{"compound": "LaInS2", "space_group": "R-3m", "method": "PET-OMat-S (machine-learned potential)", "unit cell volume (hexagonal axes) [Å³]": 351.1, "number of atoms in the cell": 12}
{"compound": "brownmillerite-type AlCoCa2O5", "method": "r²SCAN+U", "unit cell volume (36 atoms) [Å³]": 419.4}
{"compound": "WTiTe8", "space_group": "P422", "method": "PET-MAD-S 1.6 (machine-learned potential)", "unit cell volume [Å³]": 298.9, "number of formula units Z": 1, "volume per atom [Å³]": 29.89}
{"compound": "RhCdCl6", "space_group": "R-3", "method": "r²SCAN", "unit cell volume (hexagonal axes) [Å³]": 539.2, "number of atoms in the cell": 24}
{"compound": "SnK4Se4", "space_group": "P-43n", "method": "r²SCAN+rVV10", "unit cell volume [Å³]": 2429, "number of atoms in the cell": 72, "volume per atom [Å³]": 33.74}
{"compound": "NiY", "space_group": "Pm-3m", "method": "MS-B86bl", "unit cell volume [Å³]": 38.58, "number of atoms in the cell": 2, "volume per atom [Å³]": 19.29}
{"compound": "SeO2", "space_group": "P42/mbc", "method": "PET-OMATPES (a learned potential that was trained on r²SCAN), at its own relaxed structure and not DFT's", "unit cell volume [Å³]": 358.8, "number of formula units Z": 8, "volume per atom [Å³]": 14.95}
{"compound": "CoCrAsO6", "space_group": "P42nm", "method": "GGA-PBE", "unit cell volume [Å³]": 168.5, "number of formula units Z": 2, "volume per atom [Å³]": 9.360}